First-principles data

Calculations on PrTi6Sb7O24 (space group P1) with r²SCAN yield a conventional cell volume of 502.7 Å³ and a number of formula units Z of 1.
With optB88-vdW, we obtain for MoSSe (space group P3m1) a conventional cell volume of 58.65 Å³ and a number of atoms in the cell of 3.
Calculations on LiZnP (space group F-43m) with SevenNet-l3i5 (machine-learned potential) yield a conventional cell volume (12 atoms) of 191.3 Å³.
Calculations on the neodymium titanium oxide Nd2Ti3O9 (space group Pnma) with r²SCAN yield a conventional cell volume (56 atoms) of 684.9 Å³ and a volume per atom of 12.23 Å³.
With r²SCAN+U, we obtain for the magnesium niobium oxide Mg3Nb6O11 (space group P-3m1) a conventional cell volume of 236.6 Å³ and a number of atoms in the cell of 20.
Calculations on La3Ni2B2N3 (space group I4/mmm) with r²SCAN+rVV10 yield a conventional cell volume (Z = 2) of 279.2 Å³.
Calculations on the magnesium molybdenum fluoride MgMoF6 (space group C2/m) with HSE06+D3 yield a conventional cell volume (16 atoms) of 206.8 Å³.
With PET-MAD-S 1.6+D3(BJ) (machine-learned potential), we obtain for beta-indium(II) selenide (space group P6_3/mmc) a conventional cell volume (8 atoms) of 235.5 Å³.
Calculations on Sc3Zr3Ru3Cu2Pt (space group Imm2) with r²SCAN yield a conventional cell volume (Z = 2) of 411.6 Å³ and a volume per atom of 17.15 Å³.
With PBEsol, we obtain for Ag6InSn2 (space group C2/m) (remark: doubtful) a conventional cell volume of 358.7 Å³, a number of formula units Z of 2 and a volume per atom of 19.93 Å³.
With r²SCAN, we obtain for La2PdCu (space group Amm2) a conventional cell volume (8 atoms) of 204.1 Å³.
With r²SCAN+D3, we obtain for β-SbO2 (space group C2/c) a conventional cell volume of 304.3 Å³ and a number of atoms in the cell of 24.